DFT results

Calculations on cubic TiRuIrIn (F-43m, no. 216) with r2SCAN+SOC (remark: The undoped crystal's own electrons and holes change the coefficient by 10 μV/K or more up to 10²⁰ per cm³ at 300 K, up to 10²⁰ at 600 K and up to 10²⁰ at 900 K, and the second set's often at heavier doping and lower temperature too. Those values, of which some even have their sign reversed, hang on the overlap, and on giving electrons and holes the same relaxation time. HSE06 gives these bands a gap of 0.26 eV) yield a Seebeck coefficient S (undoped, DOS scattering, 300 K) of 88 uV/K, a Seebeck coefficient S (undoped, DOS scattering, 600 K) of 71 uV/K and a Seebeck coefficient S (undoped, DOS scattering, 900 K) of 64 uV/K.
Calculations on tetragonal Cu2HgO4 (I41/a, no. 88) with HSE06+SOC yield a Seebeck coefficient S (undoped, DOS scattering, 900 K) of -888 uV/K.
With r2SCAN+SOC, we obtain for Zn2PdO4 (Imma) (remark: The undoped crystal's own electrons and holes change the coefficient by 10 μV/K or more up to 10¹⁸ per cm³ at 300 K, up to 10²⁰ at 600 K and up to 10²⁰ at 900 K, and the second set's often at heavier doping and lower temperature too. Those values, of which some even have their sign reversed, hang on the gap, and on giving electrons and holes the same relaxation time. r2SCAN usually makes a gap too narrow. HSE06 gives these bands a gap of 1.53 eV) a Seebeck coefficient S (undoped, DOS scattering, 300 K) of -429 uV/K, a Seebeck coefficient S (undoped, DOS scattering, 600 K) of -208 uV/K and a Seebeck coefficient S (undoped, DOS scattering, 900 K) of -129 uV/K.
Calculations on hexagonal SnNb3S6 (P63/mcm, no. 193) with HSE06+SOC yield a Seebeck coefficient S (undoped, DOS scattering, 600 K) of -1 uV/K.
With HSE06+SOC, we obtain for tetragonal HfSiSe (P4/nmm, no. 129) a Seebeck coefficient S (undoped, DOS scattering, 600 K) of 9 uV/K and a Seebeck coefficient S (undoped, DOS scattering, 900 K) of 14 uV/K.
With r2SCAN+SOC, we obtain for anti-Ruddlesden-Popper Sr4P2O (I4/mmm, no. 139) a Seebeck coefficient S (undoped, DOS scattering, 900 K) of -855 uV/K.
Calculations on tetragonal ErB2C2 (P4/mbm, no. 127) with r2SCAN+SOC (remark: The undoped crystal's own electrons and holes change the coefficient by 10 μV/K or more up to 10²¹ per cm³ at 300 K, up to 10²¹ at 600 K and up to 10²¹ at 900 K, and the second set's often at heavier doping and lower temperature too. Those values, of which some even have their sign reversed, hang on the overlap, and on giving electrons and holes the same relaxation time. r2SCAN can close a real gap. In the DFT code and without spin-orbit coupling, HSE06 gives these bands no gap) yield a Seebeck coefficient S (undoped, DOS scattering, 300 K) of -6 uV/K, a Seebeck coefficient S (undoped, DOS scattering, 600 K) of -4 uV/K and a Seebeck coefficient S (undoped, DOS scattering, 900 K) of -2 uV/K.
Calculations on monoclinic InSbS4 (P2/m, no. 10) with HSE06+SOC yield a Seebeck coefficient S (undoped, DOS scattering, 600 K) of -539 uV/K and a Seebeck coefficient S (undoped, DOS scattering, 900 K) of -479 uV/K.
Calculations on monoclinic BiInS2 (C2/m, no. 12) with HSE06+SOC yield a Seebeck coefficient S (undoped, DOS scattering, 300 K) of -4 uV/K, a Seebeck coefficient S (undoped, DOS scattering, 600 K) of 1 uV/K and a Seebeck coefficient S (undoped, DOS scattering, 900 K) of 12 uV/K.
Calculations on HgAsP (P3m1) with HSE06+SOC yield a Seebeck coefficient S (undoped, DOS scattering, 300 K) of -912 uV/K, a Seebeck coefficient S (undoped, DOS scattering, 600 K) of -471 uV/K and a Seebeck coefficient S (undoped, DOS scattering, 900 K) of -321 uV/K.
With r2SCAN+SOC, we obtain for monoclinic Cu2ZnSiTe2S2 (C2, no. 5) (remark: The undoped crystal's own electrons and holes change the coefficient by 10 μV/K or more up to 10¹⁸ per cm³ at 900 K, and the second set's often at heavier doping and lower temperature too. Those values hang on the gap, and on giving electrons and holes the same relaxation time. r2SCAN usually makes a gap too narrow. HSE06 gives these bands a gap of 1.66 eV) a Seebeck coefficient S (undoped, DOS scattering, 600 K) of -838 uV/K and a Seebeck coefficient S (undoped, DOS scattering, 900 K) of -564 uV/K.